Computed values

With r2SCAN, we obtain for the boron–carbon complex (B_N–C_N) in h-BN [P63/mmc] (remark: B_N–C_N(-3) may not be converged) a trap level E_t − E_v (-2/-3) of 4.77 eV.
With PET-MAD-S 1.6+D3(BJ) (machine-learned potential), we obtain for SrBa2Te3 [P-3m1] a volume of 40.7 Å3/atom.
With r2SCAN+rVV10, we obtain for ZnNaKCl4 [P21/m] a CBM effective mass of 0.45 m_e.
With r2SCAN with HSE06 band edges, we obtain for a gallium-on-silver antisite defect (Ga_Ag) in ordered AgGaTe0.5S1.5 [C2] (in the growth limit that most favours this defect) (remark: further charges may be stable) a formation energy at the VBM for charge state +2 of -0.86 eV, a formation energy at the VBM for charge state +1 of 0.24 eV and a formation energy at the VBM for charge state 0 of 1.22 eV.
With r2SCAN+U+rVV10, we obtain for MoSn2F8 [P-1] (remark: without LO-TO splitting) a highest-frequency Γ mode without LO–TO splitting of 611 cm-1.
With r2SCAN+rVV10, we obtain for cubic ZnS(110) on a Bi2Te2Se(0001) substrate a work of separation of 0.25 J m⁻², a minimum atom–atom distance between film and substrate of 3.30 Å and an interface dipole Δ of 0.30 eV.
With r2SCAN, we obtain for Co9Zr2La [R-3m] a La 5d PDOS at E_F (states/eV/La atom) of 0.46, a La 4f PDOS at E_F (states/eV/La atom) of 0.095, a Zr 4d PDOS at E_F (states/eV/Zr atom) of 0.72 and a Co 3d PDOS at E_F (states/eV/Co atom) of 0.89.
Calculations on Ga6Zr5 [Cmmm] with r2SCAN (remark: metallic, and in good metals electrons carry most of the heat) yield a ratio of bulk to shear moduli (K/G) of 1.59, a compressional wave velocity of 5.63 km s⁻¹, a transverse sound velocity of 3.29 km s⁻¹, an average elastic wave velocity v_m of 3.65 km s⁻¹, a T_D of 408 K and a lower limit of lattice thermal conductivity of 0.96 W/m-K.
With r2SCAN, we obtain for Fe5CoGe2 [Pn-3m] a net spin moment of 1.68 μB per atom.
With r2SCAN+rVV10 with HSE06 band edges, we obtain for a vacancy on the antimony sublattice (V_Sb) in AuNa2Sb [Cmcm] (in the growth limit that most favours this defect) an E_form (E_F at midgap) of 0.94 eV.
Calculations on KF [Fm-3m] with r2SCAN yield a ΔE_f of -2.93 eV per atom. Experiment gives it a formation enthalpy of -134 kcal/mol, or -2.91 eV/atom (293 K).
Calculations on CuYAsO [P4/nmm] with r2SCAN yield a resistivity–mean free path product along the worst axis of 75.4 ×10⁻¹⁶ Ω m².
Calculations on C10H8N2O2S2Sn [P-1] with r2SCAN+rVV10 yield an average Bader volume of N of 9.7 Å3, an average Bader volume of H of 6.2 Å3, an average Bader volume of Sn of 28.1 Å3, an average Bader volume of C of 10.6 Å3, an average Bader volume of O of 15.1 Å3 and an average Bader volume of S of 28.5 Å3.
Calculations on IrV6Si [Pm-3] with r2SCAN yield a DOS(E_F) of 1.04 per eV per atom.
Calculations on Mn3O4 [I41/a] with r2SCAN+U yield a zz component of the O electric-field-gradient tensor in its principal axis system of -4.33 ×10²¹ V/m², a η of the EFG at O of 0.25, a magnitude of the O quadrupole coupling constant of 2.68 MHz and a highest nuclear quadrupole resonance frequency of oxygen of 0.795 MHz.
With r2SCAN+U, we obtain for MnNiZnF6 [P-31c] (300 K) a lattice thermal conductivity of 5.5 W/m-K, a lattice contribution to thermal conductivity in the isotopically pure limit of 5.5 W/m-K, a phonon thermal conductivity for a grain size of 100 nm of 4.1 W/m-K, a lattice component of thermal diffusivity of 1.8 mm²/s, a heat capacity at constant volume (C_v) of 3.02 MJ/(m³ K) and an anharmonic linewidth/frequency (heat-capacity-weighted, %) of 2.5.